Crystal; Symmetry; System; Theory; Remark; Result; lab value
rhombohedral TiSc4N5; #166; spin-orbit: if heavy; r²SCAN with the coupling to phonons; -; Sommerfeld coefficient γ in r2SCAN, with any correction for spin-orbit coupling 5.00 mJ/(mol K²); -
orthorhombic Ti2HfO; #65; -; r²SCAN; -; "shear modulus 108 GPa; Young's modulus 264 GPa"; -
rhombohedral HfSc2MgO6; #146; -; r²SCAN+rVV10; doubtful; hole mass (harmonic mean over directions) 1.404 m_e; -
open-framework Si (Si24); #63; Cu interstitial (Cu_i), in the growth that favours it most; r²SCAN with HSE06 band edges; -; formation energy with Fermi level in mid gap 1.10 eV; -
tetragonal AlHg3La; #107; -; LDA; -; density of states within about 0.2 eV of the Fermi level 0.394 states/eV per atom; -
KMnIrO6; P312; -; r²SCAN; -; magnetic moment 0.0 μB/atom; -
Ru2VIn; P4/mmm; -; r²SCAN; -; "shear modulus 91.5 GPa; Young's modulus 241 GPa; Poisson ratio 0.32; density 10.3 g/cm³; hydrostatic bulk modulus 215 GPa; universal anisotropy index 0.26"; -
C12H4F4Cl2Se2; P-1; -; HSE06+D3; -; volume 14 Å³/atom; -
Mg2LuAg; F-43m; -; r²SCAN; -; "density 6.465 g/cm³; mean distance to the nearest neighbour 3.024 Å; lattice constant a 6.983 Å; mean distance from the Lu site to its 8 nearest neighbours 3.024 Å"; -
orthorhombic La3Sr3Si4; #38; -; r²SCAN; -; "states at the Fermi level per eV per atom of its element (Sr 4d) 0.14; states at the Fermi level per eV per atom of its element (La 5d) 0.26; states at the Fermi level per eV per atom of its element (La 4f) 0.035; states at the Fermi level per eV per atom of its element (Si 3p) 0.19"; -
Ta4Au; I4/m; +2% biaxial strain in the (110) plane; LDA; -; volume 18 Å³/atom; -
amorphous Al52Hf24Zr16Ti8 oxide; -; -; r²SCAN+rVV10; a learned potential made the glass; "electronic dielectric constant 3.73; static dielectric constant 14.3"; -
monoclinic Sc3TeSe; #11; -; r²SCAN; -; "elastic constant (C11) 113 GPa; elastic constant (C12) 62.4 GPa; elastic constant (C13) 51.5 GPa; elastic constant (C22) 117 GPa; elastic constant (C23) 53.2 GPa; elastic constant (C33) 83.8 GPa"; -
monoclinic NaInCr2O8·2H2O; #12; -; r²SCAN; -; bulk modulus 45 GPa; -
F-43m GaSb(100) on I-42d ZnSnSb2(100), fit 3; -; -; r²SCAN+rVV10; not checked against measurements; "valence offset (film less substrate) -0.13 eV; conduction offset (film less substrate) 0.11 eV"; -
alpha-MoO3; -; -; GGA-PBE; it relaxed far from the starting structure; highest phonon at Γ with LO-TO splitting 1024 cm⁻¹; -
monoclinic Rh2NiNa2Se6; #12; -; r²SCAN; -; "energy above hull 20 meV/atom; cohesive energy 3.68 eV/atom; density 5.48 g/cm³"; -
orthorhombic InNaBr4; #19; -; r²SCAN+rVV10 shifted to the HSE06 gap; -; "refractive index at 589 nm (along a) 1.91; refractive index at 589 nm (along b) 1.90; refractive index at 589 nm (along c) 1.88"; -
tetragonal WGe2; #139; electron carriers; HSE06 + spin-orbit coupling; -; "highest power factor over relaxation time (300 K) 7.3 ×10¹⁰ W/(m K² s); highest power factor over relaxation time (600 K) 21 ×10¹⁰ W/(m K² s); highest power factor over relaxation time (900 K) 34 ×10¹⁰ W/(m K² s)"; -
zircon VScO4; -; Ge substitutional on O (Ge_O), 1 in 24; PBEsol+DMFT; -; "largest lasting moment of a d shell in the paramagnet 1.009 μB; largest instantaneous moment of a d shell 1.691 μB"; -
RbAgFeF6; Imma; -; r²SCAN; -; "shear modulus 28 GPa; Young's modulus 72 GPa"; -
monoclinic CuAgSr2S4; #12; -; PET-OMAD-S (machine-learned potential); -; volume 23 Å³/atom; -
rhombohedral ordered Hg0.2Cd0.8Se; #160; neutral Hg vacancy (V_Hg), Hg-rich; r²SCAN+rVV10; -; change of net moment 0.0 μB; -
rhombohedral MgAcGeI; #166; -; r²SCAN+rVV10; -; calculated least direct gap with spin-orbit coupling 1.26 eV; -
Y2C3; I-43d; holes; r²SCAN + spin-orbit coupling; The undoped crystal's own electrons and holes change the coefficient by 10 μV/K or more up to 10²¹ per cm³ at 300 K, up to 10²¹ at 600 K and up to 10²¹ at 900 K, and the second set's often at heavier doping and lower temperature too. Those values, of which some even have their sign reversed, hang on the overlap, and on giving electrons and holes the same relaxation time. r2SCAN can close a real gap. HSE06 gives these bands no gap; "Seebeck coefficient at 600 K (doping 1e+18 per cm³) -15 μV/K; Seebeck coefficient at 600 K (doping 1e+19 per cm³) -15 μV/K; Seebeck coefficient at 600 K (doping 1e+20 per cm³) -12 μV/K; Seebeck coefficient at 600 K (doping 1e+21 per cm³) 19 μV/K"; -
ZnMnN; Cm; -; r²SCAN; -; "nearest neighbours (Mn–N) 1.88 Å; nearest neighbours (Zn–N) 1.95 Å"; -
rhombohedral ordered Hf0.75Zr0.25S2; #166; Al substitutional on Hf (Al_Hf), in the growth that favours it most; r²SCAN+rVV10 with HSE06 band edges; further charges may be stable; "formation energy with Fermi level at valence band top (charge +1) 1.52 eV; formation energy with Fermi level at valence band top (charge -1) 1.92 eV"; -
tetragonal Zn4AuIr3; #139; -; r²SCAN; -; bulk modulus 206 GPa; -
triclinic GaAlIn2S4; #1; -; HSE; -; calculated band gap 0.7 eV; -
hexagonal Na2O2; #189; on the r2SCAN structure; RPA; -; formation energy -1.3 eV/atom; formation enthalpy = -504.6 kJ/mol (298 K)
monoclinic LiCsSi2O5; #4; -; r²SCAN; -; "quadrupole coupling size (Li) 0.239 MHz; highest NQR line (Li) 0.124 MHz"; -
Al50N50 glass (at.%); -; F substitutional on N (F_N), mean over sites, Fermi level at the valence band's top, against F2 molecules and N2 molecules; HSE; "this method failed its lab check in oxides; a learned potential made the glass"; formation energy (charge +2) -5.59 eV; -